First-principles data

PdGe/4H-SiC(000-1) by r²SCAN → interface energy 1.52 J/m²
ZrSi/Ge(001) by r²SCAN → interface energy 0.848 J/m²
LaPt5/CdZnTe2(110) by r²SCAN → interface energy 0.40 J/m²
CrB/ZnO(000-1) by r²SCAN → interface energy 0.56 J/m²
LaOs2/c-BN(001) by r²SCAN → interface energy 2.25 J/m²